Ga$_2$AlInTeSeS$_2$ [Cm, #8] by PET-OMat-S+D3(BJ) (machine-learned potential) -> volume of the conventional unit cell (32 atoms) 812.6 Å³
V<sub>3</sub>PbO<sub>8</sub> [Cmmm, orthorhombic] by MACE-MPA-0 (machine-learned potential) -> volume of the conventional unit cell (24 atoms) 270.6 Å³
Al<sub>2</sub>GaY<sub>2</sub> [C2/m, monoclinic] by r²SCAN -> volume of the conventional unit cell 445.6 Å³, number of atoms in the cell 20
RuPd [C2/m, monoclinic] by MACE-MPA-0 (machine-learned potential) -> volume of the conventional unit cell 115.3 Å³, number of atoms in the cell 8